Calculations on KAsF4 (space group C2) with vdW-DF-C09 yield a cell volume V (Z = 2) of 189.5 Å³.

With DFT-PBEsol, we obtain for Sc6Mg2C (space group Fm-3m) a cell volume V (Z = 4) of 765.3 Å³ and a volume per atom of 21.26 Å³.

Calculations on Al2InN2As (space group Imm2) with PET-OMat-S (machine-learned potential) yield a cell volume V (12 atoms) of 186.0 Å³.

Calculations on TiNb4CN4 (space group R3m) with r2SCAN+D3(BJ)-ATM yield a cell volume V (hexagonal axes, 30 atoms) of 316.5 Å³ and a volume per atom of 10.55 Å³.

With r2SCAN+D3(BJ), we obtain for HfTi2CN2 (space group I4/mmm) a cell volume V (Z = 2) of 125.3 Å³.

With rev-vdW-DF2, we obtain for TiMoS2Te2 (space group P-6m2) a cell volume V (Z = 1) of 129.8 Å³ and a volume per atom of 21.64 Å³.

Calculations on copper scandium oxide (space group R3m) with SevenNet-0 (machine-learned potential) yield a cell volume V (hexagonal axes) of 159.7 Å³, a number of formula units Z of 3 and a volume per atom of 13.31 Å³.

With DFT-r2SCAN, we obtain for KZnSiO5B (space group P2_12_12_1) a cell volume V (36 atoms) of 519.8 Å³.

With vdW-DF-cx, we obtain for Hg3Tl2Te4 (space group C2/c) a cell volume V of 1125 Å³ and a number of atoms in the cell of 36.

With r2SCAN+rVV10, we obtain for Gd3CuO6 (space group P-1) a cell volume V (10 atoms) of 131.9 Å³.

Calculations on Cu3RhTi4 (space group P4mm) with revTPSS yield a cell volume V (Z = 1) of 113.0 Å³ and a volume per atom of 14.13 Å³.

Calculations on Mn2Ag4O5 (space group Fddd) with PBE+U yield a cell volume V of 1196 Å³ and a number of atoms in the cell of 88.

Calculations on Al2LuLaO6 (space group P-3m1) with MACE-MPA-0 (machine-learned potential) yield a cell volume V of 124.8 Å³ and a number of atoms in the cell of 10.

Calculations on CuSnO2 (space group P4mm) with vdW-DF yield a cell volume V (Z = 1) of 68.75 Å³.

Calculations on Nb6ON5 (space group I4/mmm) with SevenNet-0 (machine-learned potential) yield a cell volume V of 308.2 Å³ and a number of atoms in the cell of 24.

Calculations on RuZr5 (space group P4/mmm) with DFT-r2SCAN yield a cell volume V of 127.4 Å³ and a number of formula units Z of 1.

Calculations on LuIrSb (space group F-43m) with DFT-r2SCAN yield a cell volume V (12 atoms) of 268.2 Å³.

With HSE06+D3, we obtain for Al2SeS (space group P3m1) a cell volume V of 189.2 Å³ and a number of formula units Z of 2.

Calculations on InAgSc (space group Pm) with DFT-HSE06 yield a cell volume V of 63.34 Å³ and a number of atoms in the cell of 3.

With DFT-r2SCAN, we obtain for MgHgZn2Te4 (space group I-4) a cell volume V of 503.0 Å³, a number of atoms in the cell of 16 and a volume per atom of 31.43 Å³.

Calculations on SnAu3NiAg (space group R3m) with PET-OMat-S (machine-learned potential) yield a cell volume V (hexagonal axes, Z = 3) of 334.3 Å³.

With DFT-r2SCAN, we obtain for sodium hexafluorozirconate(IV) (space group C2/c) a cell volume V (Z = 4) of 464.0 Å³ and a volume per atom of 12.89 Å³.

With revTPSS, we obtain for Pb2NbO2(SeO3)2Cl (space group P21) a cell volume V (28 atoms) of 473.8 Å³ and a volume per atom of 16.92 Å³.

Calculations on GaAlIn2Se4 (space group I-42m) with PET-MAD-S 1.6 (machine-learned potential) yield a cell volume V of 417.4 Å³ and a number of formula units Z of 2.